Computed values

Q: What does r2SCAN+rVV10 give for amorphous Sb46Se54 (remark: a learned potential made the glass)?
A: The vibrational entropy (300 K) is 5.48 k_B per atom and the zero-point energy (ZPE) is 21.2 meV atom⁻¹.

Q: What does r2SCAN+rVV10 give for a-Si₂₃.₁Mg₁₇.₁B₂.₆O₃₇.₂N₂₀ (remark: a learned potential made the glass)?
A: The vibrational entropy (300 K) is 1.64 k_B per atom and the zero-point energy (ZPE) is 97.2 meV atom⁻¹.

Q: What does DFT-r2SCAN give for As4 Pd3 Pt1 Sr2 [P4̄m2]?
A: The formation energy relative to the convex hull is 60 meV atom⁻¹, the cohesive energy of the solid is 4.13 eV atom⁻¹, the DOS at E_F is 0.48 per eV per atom, the γ_band is 11.4 mJ/(mol K²), the density is 8.21 g cm⁻³ and the SOC-corrected formation energy is -0.816 eV atom⁻¹.

Q: What does DFT-r2SCAN give for wolframite-type MgWO₄?
A: The vibrational entropy S_vib at T = 50 K is 5.4 J/(mol K), the vibrational entropy S_vib at T = 100 K is 21.6 J/(mol K), the vibrational entropy S_vib at T = 200 K is 62.4 J/(mol K), the vibrational entropy S_vib at T = 298 K is 100.8 J/(mol K), the vibrational entropy S_vib at T = 600 K is 187.2 J/(mol K) and the vibrational entropy S_vib at T = 1000 K is 258.6 J/(mol K).
Experiment gives MgWO4 (P2/c) a standard entropy of 101.17 J/(mol K) (monoclinic, 298.15 K).

Q: What does DFT-r2SCAN give for Ca2 Ge3 Mg1 Rh4 [P4̄m2]?
A: The formation energy relative to the convex hull is 16 meV atom⁻¹, the cohesive energy of the solid is 4.70 eV atom⁻¹, the DOS at E_F is 0.37 per eV per atom, the γ_band is 8.7 mJ/(mol K²) and the density is 6.77 g cm⁻³.

Q: What does r2SCAN+rVV10 give for Cs1 Rb1 Se1 Te1 [P3m1]?
A: The Cv (T = 50 K) is 69.6 J/(mol K), the Cv (T = 100 K) is 88.8 J/(mol K), the Cv (T = 200 K) is 96.4 J/(mol K), the Cv (T = 298 K) is 98.4 J/(mol K), the Cv (T = 600 K) is 99.2 J/(mol K) and the Cv (T = 1000 K) is 99.6 J/(mol K).

Q: What does PET-OMat, harmonic, on a structure that the potential relaxed and DFT didn't give for HfNi4As4 [I41/amd]?
A: The ω_upper/ω_lower of the lowest phonon gap (MLIP, 1 if none) is 1, the zero-point energy from a machine-learned potential is 30.5 meV atom⁻¹ and the MLIP vibrational entropy S_vib at 298 K is 306.9 J/(mol K).

Task: estimate the DFT-r2SCAN result for Ga4 Tb1 Ti2 [I4/mmm].
Answer: formation energy relative to the convex hull 26 meV atom⁻¹, DOS at E_F 0.51 per eV per atom, γ_band 8.47 mJ/(mol K²), density 7.15 g cm⁻³ and net magnetic moment excluding 4f moments 0.00 μB per formula unit

Q: What does PBEsol+DMFT give for Ge1 Ni2 Zn2 [P3̄m1]?
A: The γ is 5.345 mJ/(mol K²).

Task: estimate the PBEsol+DMFT result for Ag1 O3 V1 [Im3̄].
Answer: γ 3.105 mJ/(mol K²)

Q: What does PBEsol+DMFT give for C1 Cr4 Cu2 N1 [Pmm2] (+1.5% [001] uniaxial strain)?
A: The γ is 25.960 mJ/(mol K²).

Task: estimate the DFT-r2SCAN result for Cu2 Ge2 Pr1 [I4/mmm].
Answer: formation energy relative to the convex hull 0.0 meV atom⁻¹, DOS at E_F 0.25 per eV per atom, γ_band 2.95 mJ/(mol K²) and density 7.77 g cm⁻³

Task: estimate the DFT-r2SCAN result for Co1 Ga1 Pt1 Zn1 [F4̄3m].
Answer: formation energy relative to the convex hull 30 meV atom⁻¹, cohesive energy of the solid 4.08 eV atom⁻¹, DOS at E_F 0.21 per eV per atom, γ_band 2.00 mJ/(mol K²), density 12.11 g cm⁻³ and SOC-corrected formation energy -0.385 eV atom⁻¹

Q: What does DFT-r2SCAN give for As4 Fe1 [C2/m]?
A: The Cv (T = 50 K) is 21.0 J/(mol K), the Cv (T = 100 K) is 64.0 J/(mol K), the Cv (T = 200 K) is 102.5 J/(mol K), the Cv (T = 298 K) is 114.0 J/(mol K), the Cv (T = 600 K) is 122.0 J/(mol K) and the Cv (T = 1000 K) is 123.5 J/(mol K).

Task: estimate the DFT-r2SCAN result for Ga1 Ni2 Pd1 [P4/mmm].
Answer: formation energy relative to the convex hull 85 meV atom⁻¹, cohesive energy of the solid 4.36 eV atom⁻¹, DOS at E_F 0.57 per eV per atom, γ_band 5.36 mJ/(mol K²) and density 9.87 g cm⁻³

Q: What does ab initio molecular dynamics (r2SCAN, at a learned potential's melting point) give for Au2 In2 Mg1 [Pmmn]?
A: The enthalpy of fusion from ab initio molecular dynamics is 71.0 kJ/mol, the volume change on melting is 3.9 %, the V_solid at the calculated melting point T_m (ab initio MD) is 22.20 Å³ per atom, the melt density from ab initio molecular dynamics at the calculated melting temperature is 9.33 g cm⁻³ and the AIMD density of states at the Fermi level of the liquid at the calculated melting point is 0.35 per eV and atom.

Task: estimate the DFT-r2SCAN result for MgGa2Ge [P4/mmm].
Answer: formation energy relative to the convex hull 171 meV atom⁻¹, cohesive energy of the solid 2.78 eV atom⁻¹, DOS at E_F 0.37 per eV per atom, γ_band 3.52 mJ/(mol K²) and density 5.43 g cm⁻³

Task: estimate the DFT-r2SCAN result for orthorhombic ZnSiO₃ pyroxene.
Answer: Cv (T = 50 K) 13.0 J/(mol K), Cv (T = 100 K) 34.0 J/(mol K), Cv (T = 200 K) 65.0 J/(mol K), Cv (T = 298 K) 84.0 J/(mol K), Cv (T = 600 K) 109.5 J/(mol K) and Cv (T = 1000 K) 118.5 J/(mol K)
In the lab, ZnSiO3 (monoclinic, C2/c) shows a heat capacity of 84.8 J/(mol K) (298 K).

Q: What does DFT-r2SCAN give for P1 Pr1 S4 [I4₁/acd]?
A: The vibrational entropy S_vib at T = 50 K is 19.2 J/(mol K), the vibrational entropy S_vib at T = 100 K is 56.4 J/(mol K), the vibrational entropy S_vib at T = 200 K is 121.8 J/(mol K), the vibrational entropy S_vib at T = 298 K is 169.8 J/(mol K), the vibrational entropy S_vib at T = 600 K is 265.8 J/(mol K) and the vibrational entropy S_vib at T = 1000 K is 340.2 J/(mol K).

Task: estimate the PBEsol+DMFT result for Al2 C2 Cr1 Ta3 [P3m1].
Answer: γ 8.664 mJ/(mol K²)

Q: What does r2SCAN+U give for Cu3NiF6 [P-1]?
A: The vibrational entropy S_vib at T = 50 K is 39 J/(mol K), the vibrational entropy S_vib at T = 100 K is 101 J/(mol K), the vibrational entropy S_vib at T = 200 K is 210 J/(mol K), the vibrational entropy S_vib at T = 298 K is 292 J/(mol K), the vibrational entropy S_vib at T = 600 K is 453 J/(mol K) and the vibrational entropy S_vib at T = 1000 K is 578 J/(mol K).

Task: estimate the DFT-r2SCAN result for Nb1 Zn4 [Imma].
Answer: formation energy relative to the convex hull 69 meV atom⁻¹, cohesive energy of the solid 2.56 eV atom⁻¹, DOS at E_F 0.40 per eV per atom, γ_band 4.70 mJ/(mol K²) and density 7.95 g cm⁻³

Task: estimate the r2SCAN+U result for O8 Sr6 U1 [Fm3̄m].
Answer: vibrational entropy S_vib at T = 50 K 33 J/(mol K), vibrational entropy S_vib at T = 100 K 118 J/(mol K), vibrational entropy S_vib at T = 200 K 284 J/(mol K), vibrational entropy S_vib at T = 298 K 408 J/(mol K), vibrational entropy S_vib at T = 600 K 654 J/(mol K) and vibrational entropy S_vib at T = 1000 K 840 J/(mol K)

Q: What does PBEsol+DMFT give for Hf1 Ni4 S4 [I4̄2m]?
A: The γ is 59.355 mJ/(mol K²).